1. VTi2SiC4 [P3m1]: DFT-PBEsol cell volume per atom 11.7 A^3/atom
2. CTe2 [P42/mnm], at 2 GPa: vdW-DF3-opt1 cell volume per atom 29.1 A^3/atom
3. tetragonal Al3AgLa4 [P4/mmm, no. 123]: DFT-r2SCAN principal EFG component V_zz at the Ag site -1.07 ×10²¹ V/m², EFG asymmetry parameter η at the Ag site 0.00
4. Cs2PbTeSe [P21/m]: r2SCAN + spin-orbit coupling spin splitting of the valence band 0.00 meV, valence-band spin-splitting constant 0.00 eV Å, conduction-band spin splitting 0.00 meV, CB spin-splitting coefficient α 0.00 eV Å
5. rhombohedral Ti3N2 [R-3c, no. 167], N_i center: DFT-r2SCAN N binding energy (one added atom) 2.87 eV, lattice volume expansion due to a single nitrogen interstitial 2.0 Å3, change in total cell magnetisation on addition of one nitrogen atom 0.00 μB
6. rhombohedral Fe7Y3B2 [R-3m, no. 166]: DFT-r2SCAN modulus of rigidity 75.7 GPa, modulus of elasticity 187 GPa, Poisson's ratio (μ) 0.24, density 6.62 g/cc, bulk modulus B 118 GPa, Ranganathan–Ostoja-Starzewski anisotropy index 0.03
7. orthorhombic Ga5Au3Sr2 [Ibam, no. 72], one gold and one gallium atom with their lattice sites swapped, charge: 0: DFT-r2SCAN antisite pair formation energy (nearby sites) 0.25 eV
8. Fe5Co3 [Im-3m]: DFT-r2SCAN highest magnetic moment on any atom 2.96 μB, net magnetization 2.43 T, Fermi-level spin polarization magnitude 9 %, magnetic energy difference ΔE = E_other − E_FM (lowest-energy other order) 219 meV per magnetic atom
9. monoclinic Ag3PtCa4 [Pm, no. 6]: DFT-r2SCAN small-sphere absorption in water over the 400–700 nm range 35 μm²/μm³, small-sphere absorption in water over the 700–1350 nm range 6.6 μm²/μm³
10. trigonal SnPd3Ti2 [P-3m1, no. 164]: DFT-r2SCAN stiffness coefficient c11 230 GPa, stiffness coefficient c12 140 GPa, stiffness coefficient c13 106 GPa, stiffness coefficient c33 210 GPa, stiffness coefficient c44 16.6 GPa, stiffness coefficient c14 22.3 GPa
11. orthorhombic Zr2RbSe6 [Immm, no. 71]: r2SCAN+rVV10 magnitude of the Zr quadrupole coupling constant 2.98 MHz, highest Zr NQR frequency 0.859 MHz
12. chalcopyrite GaCuTe2, +1.5% uniaxial strain along [001]: DFT-PBEsol lowest zone-centre optic mode frequency (negative when imaginary) 56.43 cm^-1
13. tetragonal CoPbF4 [I41/a, no. 88]: DFT-HSE06 computed energy band gap 5.04 eV
14. orthorhombic Zn2Li2RbCsO4 [C222, no. 21], -2% uniaxial strain along [001]: DFT-r2SCAN lowest zone-centre optic mode frequency (negative when imaginary) 49.56 cm^-1, ⟨ε_∞⟩ 3.415, long-wavelength refractive index n_∞ averaged over polarisation directions 1.848
15. tetragonal SnCoTi10Sb4 [I422, no. 97]: DFT-r2SCAN plasma frequency 2.04 eV, rms band velocity at the Fermi level 1.97 ×10⁵ m/s, figure of merit ρ_0λ 25.0 ×10⁻¹⁶ Ω m², ω_p,min 1.58 eV, ħω_p (max) 2.75 eV, product of bulk resistivity and mean free path (ρ_0λ) along the optimal axis 14.8 ×10⁻¹⁶ Ω m²
16. monoclinic W2CuYbO8 [P2/c, no. 13], (0 1 0) slab, outermost layer 4 O, subsurface Yb: DFT-r2SCAN E_surf 0.47 J/m2
17. Zn3SeTe2 [C222], +1.5% biaxial strain in the (001) plane, other dimensions held: PBE0 computed energy band gap 1.58 eV
18. orthorhombic BeYKTe3 [Cmcm, no. 63]: r2SCAN+rVV10 average K Bader charge 0.81 e, average Y Bader charge 1.86 e, average Be Bader charge 1.52 e, average Te Bader charge -1.40 e
19. Sr2Ca2Bi2Se [I4/mmm]: DFT-HSE06 optical dielectric constant 9.54, RI 3.09, double refraction 0.101, sub-bandgap reflectance 0.261, high-frequency polarizability α_∞ 43.7 Å³ per formula unit
20. cubic Pd10Mg5Si16 [F-43m, no. 216]: DFT-r2SCAN Mg RMS displacement per axis at 0 K 0.063 angstrom, Pd RMS displacement per axis at 0 K 0.036 angstrom, Si RMS displacement per axis at 0 K 0.049 angstrom
21. tetragonal MoTa3 [I4/mmm, no. 139], (1 0 0) slab, 6.9 Å film: DFT-r2SCAN (remark: doubtful) electronic DOS in a window of about ±0.2 eV centered on the Fermi energy 1.165 states/eV per atom
22. cubic SnZnIrNi [F-43m, no. 216]: DFT-r2SCAN small-sphere absorption in water over the 400–700 nm range 20 μm²/μm³, small-sphere absorption in water over the 700–1350 nm range 8.1 μm²/μm³
23. tetragonal InFrO2 [I-42d, no. 122], +2% uniaxial strain along [100], other dimensions held: DFT-PBEsol lowest zone-centre optic mode frequency (negative when imaginary) 52.63 cm^-1, ⟨ε_∞⟩ 4.215, long-wavelength refractive index n_∞ averaged over polarisation directions 2.053
24. rhombohedral Al2Ni15Ca2 [R-3m, no. 166]: DFT-r2SCAN average QTAIM atomic volume of Ca 12.2 Å3, average QTAIM atomic volume of Ni 13.4 Å3, average QTAIM atomic volume of Al 7.1 Å3
25. orthorhombic CaAl2Si2O7(OH)2·H2O [Cmcm, no. 63]: DFT-r2SCAN hull distance 0.0 meV atom⁻¹, cohesive energy (E_coh) 5.53 eV atom⁻¹, density 3.09 g/cc; vs measured: density 3.088 g/cm³ (lawsonite, from unit cell)
26. tetragonal Zn2Au4YCa [P4/mmm, no. 123]: DFT-r2SCAN DOS at E_F with SOC 0.40 per eV per atom
27. glassy As19Ge9S72: r2SCAN+rVV10 (remark: a learned potential made the glass) density 2.715 g/cc, modulus of elasticity 12.722 GPa, average atomic coordination 2.367, average nearest-neighbor bond length 2.221 angstrom, formation energy per atom -0.090 eV atom⁻¹
28. monoclinic IrBi3S6 [P21/m, no. 11]: r2SCAN+rVV10 monolayer IP 4.51 eV, monolayer EA 3.47 eV, layer thickness between outermost atomic planes 7.83 angstrom, repeat distance per layer in the bulk 8.50 angstrom, shortest interlayer contact 3.10 angstrom
29. triclinic Sn4Sc3B [P-1, no. 2]: DFT-r2SCAN formation energy from the elements -0.52 eV atom⁻¹
30. YAuAl [Pnma]: DFT-r2SCAN average Y Bader charge 1.72 e, average Au Bader charge -2.89 e, average Al Bader charge 1.16 e
31. cubic HeCu16 [Im-3m, no. 229], no spin: DFT-r2SCAN cell volume per atom 11.4 A^3/atom
32. monoclinic TiGeTe6 [C2/m, no. 12]: GW (G₀W₀@r2SCAN) computed minimum direct band gap 0.82 eV, Z(VBM) 0.74, spectral weight of the quasiparticle peak at the CBM 0.74, computed band gap with SOC 0.59 eV, computed spin-orbit-corrected direct band-gap energy 0.71 eV